Computed values

[PBE] K₂Mn₂FeS₄ [#37]: cell volume V (Z = 4) = 793.1 Å³
[r²SCAN] Pd₂AgSn [#225]: cell volume = 267.3 Å³, number of formula units Z = 4
[PBE+U] TlNiHf₂F₁₁ [#2]: volume of the conventional unit cell (Z = 1) = 224.4 Å³, volume per atom = 14.96 Å³
[PET-OMat-S+D3(BJ) (machine-learned potential)] Ba2Er2O5 [C2/m]: volume of the unit cell (18 atoms) = 308.2 Å³
[r²SCAN] Sr₃RuRh₅P₆ [#5]: unit-cell volume (30 atoms) = 552.6 Å³, volume per atom = 18.42 Å³
[r²SCAN] Li₃Cu₂F₇ [#36]: volume of the conventional unit cell = 486.7 Å³, number of formula units Z = 4
[PBEsol] CuAgIn2S4 [I-4]: volume of the conventional unit cell = 355.8 Å³, number of atoms in the cell = 16
[PBE] AgSnTe2 [I41/amd]: cell volume = 455.0 Å³, number of atoms in the cell = 16
[r2SCAN+rVV10] La₃NbS₆ [#167]: cell volume V (hexagonal axes) = 1358 Å³, number of formula units Z = 6, volume per atom = 22.64 Å³
[r²SCAN] baddeleyite titanium dioxide: unit-cell volume = 116.1 Å³, number of atoms in the cell = 12
[HSE06+D3] CaSnF4 [P4/nmm]: unit cell volume (12 atoms) = 174.0 Å³, volume per atom = 14.50 Å³
[r²SCAN] Nb₅Cr [#65]: unit cell volume = 203.5 Å³, number of formula units Z = 2, volume per atom = 16.96 Å³
[PET-OMat-S (machine-learned potential)] ordered Mg₀.₅Zn₀.₅SnO₃ [#146]: unit-cell volume (hexagonal axes, 30 atoms) = 355.1 Å³
[rev-vdW-DF2] PdThS2 [P3m1]: unit cell volume = 91.20 Å³, number of formula units Z = 1, volume per atom = 22.80 Å³
[r²SCAN] Mg₆PtBi₂ [#189]: volume of the unit cell = 206.6 Å³, number of atoms in the cell = 9
[r²SCAN] BaEuAl4O8 [P-31m]: cell volume (14 atoms) = 189.8 Å³
[MS2] CuIrNi2Al4 [Pmm2]: conventional cell volume = 99.44 Å³, number of atoms in the cell = 8
[MACE-MPA-0 (machine-learned potential)] Pd [Fm-3m]: cell volume V = 62.08 Å³, number of atoms in the cell = 4, volume per atom = 15.52 Å³
[r²SCAN] KCuTiS₃ [#11]: unit-cell volume = 248.5 Å³, number of atoms in the cell = 12, volume per atom = 20.71 Å³
[r2SCAN+rVV10] Y₃Pd₂ [#148]: cell volume (hexagonal axes, 45 atoms) = 1089 Å³
[r²SCAN] RhPdAs [#129]: unit cell volume = 93.22 Å³, number of atoms in the cell = 6, volume per atom = 15.54 Å³
[rev-vdW-DF2] MgCuO2 [P4mm]: unit cell volume = 160.1 Å³, number of atoms in the cell = 12
[HSE06] Y₃Sc₂AlN₆ [#123]: cell volume = 152.2 Å³, number of atoms in the cell = 12, volume per atom = 12.68 Å³
[r2SCAN+rVV10] Cs₂Co₂O₅ [#64]: unit cell volume (36 atoms) = 699.8 Å³, volume per atom = 19.44 Å³